Computed values

Rb3SbS3 (P213) by r²SCAN+SOC => spin splitting of the valence band 17 meV, linear-in-k valence-band spin-splitting parameter 0.17 eV Å, spin splitting ΔCB 18 meV
Ag2Hf(BO3)2 (C2/m) by r²SCAN+SOC => spin splitting of the valence band 0.00 meV, linear-in-k valence-band spin-splitting parameter 0.00 eV Å, spin splitting ΔCB 0.00 meV, conduction band spin splitting parameter αc 0.00 eV Å
yttrium oxyselenide (Y2O2Se) (P63/mmc) by r²SCAN+SOC => spin splitting of the valence band 0.00 meV, linear-in-k valence-band spin-splitting parameter 0.00 eV Å, spin splitting ΔCB 0.00 meV, conduction band spin splitting parameter αc 0.00 eV Å
Cu3NbTe2Se2 (Cmm2) by r²SCAN+SOC => spin splitting of the valence band 6 meV, linear-in-k valence-band spin-splitting parameter 0.22 eV Å, spin splitting ΔCB 0.00 meV, conduction band spin splitting parameter αc 0.09 eV Å